When Fe$_2$In$_5$Ti$_4$ [P2/m] is calculated with r2SCAN, the magnetic moment per atom is 0.00 Bohr magnetons per atom.
When BiS$_2$Ti [P-6m2] (applied [11-20]–[0001] shear of +5.4%) is calculated with r2SCAN, the magnetic moment per atom is 0.23 Bohr magnetons per atom.
When Co$_6$Mn$_5$Ru [Cmmm] is calculated with r2SCAN, the magnetic moment per atom is 2.10 Bohr magnetons per atom.
We ran r2SCAN on TlCuFe2Se2S2 [Pm] and found that its magnetic moment per atom is 0.00 Bohr magnetons per atom.
We ran r2SCAN+rVV10 on CeTh3C4 [P4/mmm] and found that its magnetic moment per atom is 0.00 Bohr magnetons per atom.
When Ge$_2$Ir$_2$RuTi$_2$ [I-42d] is calculated with r2SCAN, the magnetic moment per atom is 0.00 Bohr magnetons per atom.
We ran r2SCAN on Ba$_2$Hf$_5$O$_{18}$Ra$_4$Ti [P-3m1] and found that its magnetic moment per atom is 0.00 Bohr magnetons per atom.
When FeHgNNi$_2$ [P4/mmm] is calculated with LDA (VWN), the magnetic moment per atom is 0.42 Bohr magnetons per atom.
We ran AM05 on ScNi2 [Fd-3m] and found that its magnetic moment per atom is 0.00 Bohr magnetons per atom.
When N$_2$OZr$_6$ [Pnnm] is calculated with r2SCAN, the magnetic moment per atom is 0.00 Bohr magnetons per atom.
When InNi$_9$Y$_2$ [Cmmm] is calculated with r2SCAN, the magnetic moment per atom is 0.16 Bohr magnetons per atom.
When Cs$_3$Mn$_2$O$_4$ [P2$_1$/c] is calculated with r2SCAN+U, the magnetic moment per atom is 0.00 Bohr magnetons per atom.
When Fe$_3$Ni$_2$Pd$_3$Pt$_2$ [Pm] (keeping the Fe$_3$Co$_3$Pt$_2$Ni$_2$ lattice) is calculated with PBEsol, the magnetic moment per atom is 1.14 Bohr magnetons per atom.
We ran r2SCAN+U on CsCuF$_6$Sc [Imma] and found that its magnetic moment per atom is 0.00 Bohr magnetons per atom.
When RbEu(SeO4)2 [C2/m] is calculated with r2SCAN, the magnetic moment per atom is 0.50 Bohr magnetons per atom.
When HfMg$_2$O$_6$V$_2$ [Pnma] is calculated with r2SCAN+U, the magnetic moment per atom is 0.00 Bohr magnetons per atom.
When C$_{16}$H$_{32}$CoN$_6$O$_{14}$ [P-1] is calculated with r2SCAN+rVV10, the magnetic moment per atom is 0.04 Bohr magnetons per atom.
We ran r2SCAN on O$_7$Si$_2$W [P4$_2$2$_1$2] and found that its magnetic moment per atom is 0.00 Bohr magnetons per atom.
When AlBaHf [Pmmm] is calculated with r2SCAN, the magnetic moment per atom is 0.02 Bohr magnetons per atom.
When BMn$_6$Si$_2$ [P-62m] is calculated with r2SCAN, the magnetic moment per atom is 1.96 Bohr magnetons per atom.
We ran r2SCAN+rVV10 on K$_3$Se$_2$TaTe$_2$ [Pnma] and found that its magnetic moment per atom is 0.00 Bohr magnetons per atom.
We ran r2SCAN on Fe$_2$NiSiTi$_2$ [Cmcm] and found that its magnetic moment per atom is 0.34 Bohr magnetons per atom.
When MgAl10O16 [C2/m] is calculated with r2SCAN, the magnetic moment per atom is 0.00 Bohr magnetons per atom.
When CCr$_4$P$_2$ [P-62m] is calculated with r2SCAN, the magnetic moment per atom is 0.00 Bohr magnetons per atom.
We ran r2SCAN on Fe$_3$Ir$_3$Rh$_2$ [Pmmm] and found that its magnetic moment per atom is 0.40 Bohr magnetons per atom.
When RbCr(CO3)2 [R-3] is calculated with r2SCAN+U, the magnetic moment per atom is 0.30 Bohr magnetons per atom.
When Pu3TeBr7 [P3m1] is calculated with r2SCAN+rVV10, the magnetic moment per atom is 1.36 Bohr magnetons per atom.
When CaAl2Si2-type As$_2$BaCd$_2$ is calculated with r2SCAN, the magnetic moment per atom is 0.00 Bohr magnetons per atom.
When CoHfPt$_2$ [P4/mmm] is calculated with r2SCAN, the magnetic moment per atom is 0.00 Bohr magnetons per atom.
We ran r2SCAN+U+rVV10 on AuVCl6 [P-1] (remark: the magnetic order is undecided) and found that its magnetic moment per atom is 0.12 Bohr magnetons per atom.
We ran r2SCAN+rVV10 on Cu$_3$Fe [I4/mmm] (keeping the FeIr$_3$ lattice) and found that its magnetic moment per atom is 0.83 Bohr magnetons per atom.
We ran r2SCAN+U+rVV10 on C$_4$H$_{12}$CoO$_9$ [Cc] and found that its magnetic moment per atom is 0.12 Bohr magnetons per atom.